Simulation summary

CsK2Au3Sb2 (R-3m)
functional: PET-OMat-S (machine-learned potential)
minimum optical phonon frequency ω<sub>min</sub> at the Γ point (imaginary modes negative): 26.55 1/cm

Al<sub>3</sub>Nb<sub>2</sub>Ni (P6<sub>3</sub>/mmc)
functional: MACE-MPA-0 (machine-learned potential)
minimum optical phonon frequency ω<sub>min</sub> at the Γ point (imaginary modes negative): 101.9 1/cm